When the V_N defect in MgCN2 (R-3m) is calculated with r²SCAN with HSE06 band edges (remark: further charges may be stable), the N_unpaired (q = +1) is 0.00 and the N_unpaired (q = 0) is 1.

We ran r²SCAN+rVV10 with HSE06 band edges on La on Sr's site in Sr3Al2As4 (C2/c) (site 4e at 0 0.1 0.25) and found that its N_unpaired (q = +1) is 0.00 and its N_unpaired (q = 0) is 1.

We ran r²SCAN+rVV10 with HSE06 band edges on the V_W defect in WMoSe4 (P-6m2) (remark: further charges may be stable) and found that its N_unpaired (q = +1) is 3.

We ran r²SCAN with HSE06 band edges on the Br_Te defect in marcasite-type OsTe2 and found that its N_unpaired (q = +1) is 0.00, its N_unpaired (q = 0) is 1 and its N_unpaired (q = -1) is 0.00.

We ran r²SCAN with HSE06 band edges on the Sb_Sn defect in Cu6SnWSe8 (F-43m) (remark: further charges may be stable) and found that its N_unpaired (q = 0) is 1.

When the Mg_Y defect in double perovskite Ba2YTaO6 (Fm-3m) is calculated with r²SCAN with HSE06 band edges (remark: The perfect crystal gains by a distortion that a defect or a carrier set off in another calculation, so it is probably unstable at 0 K, and these numbers are for the undistorted form), the N_unpaired (q = +2) is 1, the N_unpaired (q = +1) is 0.00 and the N_unpaired (q = -1) is 0.00.

We ran r²SCAN with HSE06 band edges on the F_O defect in Ba2Bi2O5 (P21/c) (at (0.31, 0.73, 0.96) on a 4e lattice site) and found that its N_unpaired (q = +1) is 0.00, its N_unpaired (q = 0) is 1 and its N_unpaired (q = -1) is 0.00.

We ran r²SCAN with HSE06 band edges on the Mg_Al defect in Ag2Al2TeS3 (C2) (remark: further charges may be stable) and found that its N_unpaired (q = 0) is 1 and its N_unpaired (q = -1) is 0.00.

When the V_Al defect in Al6Ge5 (R-3c) is calculated with r²SCAN with HSE06 band edges, the N_unpaired (q = -1) is 0.00, the N_unpaired (q = -2) is 1 and the N_unpaired (q = -3) is 0.00.

When the Ga_i defect in ZnGa2S4 (P-42m) is calculated with r²SCAN with HSE06 band edges, the N_unpaired (q = +3) is 0.00, the N_unpaired (q = +1) is 0.00, the N_unpaired (q = 0) is 1 and the N_unpaired (q = -1) is 0.00.

We ran r²SCAN+rVV10 with HSE06 band edges on the V_Cu defect in Cu2MoSe4 (P-42m) and found that its N_unpaired (q = 0) is 1 and its N_unpaired (q = -1) is 0.00.

When the K_Si defect in 4H-SiC (Wyckoff site 2a, x = 0, y = 0, z = 0) is calculated with r²SCAN with HSE06 band edges, the N_unpaired (q = 0) is 3, the N_unpaired (q = -1) is 2, the N_unpaired (q = -2) is 1 and the N_unpaired (q = -3) is 0.00.

We ran r²SCAN with HSE06 band edges on Li on Zn's site in Mg2CdZnO4 (I-42m) (remark: further charges may be stable) and found that its N_unpaired (q = 0) is 1 and its N_unpaired (q = -1) is 0.00.

We ran r²SCAN with HSE06 band edges on the V_O defect in double perovskite Ba2InNbO6 (remark: further charges may be stable) and found that its N_unpaired (q = +2) is 0.00, its N_unpaired (q = 0) is 0.00, its N_unpaired (q = -1) is 1 and its N_unpaired (q = -2) is 2.

When the P_i defect in luzonite-type InGa3P4 is calculated with r²SCAN with HSE06 band edges, the N_unpaired (q = +3) is 0.00, the N_unpaired (q = +1) is 0.00, the N_unpaired (q = 0) is 1 and the N_unpaired (q = -1) is 0.00.

We ran r²SCAN+rVV10 with HSE06 band edges on the C_O defect in Pd(NO3)2 (P21/c) (at (0.33, 0.19, 0.96) on a 4e lattice site) and found that its N_unpaired (q = +1) is 1, its N_unpaired (q = 0) is 0.00 and its N_unpaired (q = -1) is 1.

When Ga vacancy in K6Na3GaSb4 (P63/mmc) is calculated with r²SCAN+rVV10 with HSE06 band edges (remark: further charges may be stable), the N_unpaired (q = +2) is 1, the N_unpaired (q = +1) is 0.00 and the N_unpaired (q = -1) is 0.00.

We ran r²SCAN with HSE06 band edges on the Li_Sr defect in SrGa2O4 (P21/c) (at (0.22, 0.61, 0.23) on a 4e lattice site) (remark: further charges may be stable) and found that its N_unpaired (q = 0) is 1 and its N_unpaired (q = -1) is 0.00.

We ran r²SCAN with HSE06 band edges on the V_Hf defect in Sr7Hf(BO3)6 (R-3) (remark: further charges may be stable) and found that its N_unpaired (q = -2) is 0.00, its N_unpaired (q = -3) is 1 and its N_unpaired (q = -4) is 0.00.

When the V_Ca defect in CaIn2O4 (Fd-3m) is calculated with r²SCAN with HSE06 band edges, the N_unpaired (q = -1) is 1 and the N_unpaired (q = -2) is 0.00.

When the N_O defect in takedaite (Ca3(BO3)2) is calculated with r²SCAN with HSE06 band edges, the N_unpaired (q = +2) is 1, the N_unpaired (q = +1) is 0.00, the N_unpaired (q = 0) is 1 and the N_unpaired (q = -1) is 0.00.

When the Mg_i defect in Na14Mg2Te9 (P-3) is calculated with r²SCAN+rVV10 with HSE06 band edges (remark: further charges may be stable), the N_unpaired (q = +2) is 0.00, the N_unpaired (q = +1) is 1 and the N_unpaired (q = 0) is 0.00.

When the Si_i defect in Si2(CN2)N2 (Aea2) is calculated with r²SCAN with HSE06 band edges (remark: further charges may be stable), the N_unpaired (q = +4) is 0.00, the N_unpaired (q = +2) is 0.00, the N_unpaired (q = 0) is 0.00, the N_unpaired (q = -1) is 1 and the N_unpaired (q = -2) is 0.00.

We ran r²SCAN with HSE06 band edges on the Th_i defect in ThNF (R-3m) (remark: further charges may be stable) and found that its N_unpaired (q = +4) is 0.00, its N_unpaired (q = +3) is 1, its N_unpaired (q = +2) is 2, its N_unpaired (q = +1) is 1 and its N_unpaired (q = 0) is 0.00.

When the Li_Ca defect in double perovskite Ca3WO6 (Wyckoff site 2a, x = 0, y = 0, z = 0) is calculated with r²SCAN with HSE06 band edges (remark: further charges may be stable), the N_unpaired (q = +3) is 0.00, the N_unpaired (q = 0) is 1 and the N_unpaired (q = -1) is 0.00.

We ran r²SCAN with HSE06 band edges on the O_N defect in Hf3O3N2 (Cm) (Wyckoff site 2a, x = 0.16, y = 0, z = 0.51) (remark: further charges may be stable) and found that its N_unpaired (q = +1) is 0.00 and its N_unpaired (q = 0) is 1.